First-principles data

We ran r2SCAN+U on CeVO3 (space group Pnma) and found that its ΔEf is -3.25 eV per atom.
When Cu2RbS4Ta (space group Ama2, No. 40) is calculated with r2SCAN meta-GGA, the ΔEf is -1.03 eV per atom.